According to rVV10, TiPtSe4 [#10] has a unit cell volume of 136.2 Å³ and a number of formula units Z of 1.